Compound	Symmetry	Theory	Result
Nb2VRh	P4/mmm	PBEsol	cell volume (4 atoms) 61.53 Å³
rocksalt strontium monoxide	-	optB88-vdW	volume of the unit cell (8 atoms) 138.8 Å³; volume per atom 17.34 Å³
ScHfN2	R-3m	SG4	unit cell volume (hexagonal axes) 134.7 Å³; number of formula units Z 3
MnP-type nickel monosilicide	-	MACE-MPA-0 (machine-learned potential)	unit cell volume 96.62 Å³; number of atoms in the cell 8
ZrTaSiGe	Pmmm	PBE	unit cell volume (Z = 1) 70.31 Å³
NiSb2	Fm-3m	r²SCAN	conventional cell volume 257.9 Å³; number of formula units Z 4
Pd2GeSi	P21/m	PET-OMat-S (machine-learned potential)	cell volume V (8 atoms) 127.1 Å³
indium monoarsenide	Pa-3	PBEsol	cell volume (16 atoms) 408.9 Å³
NaCN	Pnma	PBEsol	volume of the unit cell (Z = 4) 316.3 Å³
Ga2AlBSb4	P-42m	SCAN+rVV10	unit cell volume (8 atoms) 206.0 Å³
ZrIrZn	Pnma	PBEsol	volume of the unit cell (12 atoms) 200.5 Å³
ScInN2	I41/amd	PBEsol	volume of the conventional unit cell 190.8 Å³; number of atoms in the cell 16; volume per atom 11.92 Å³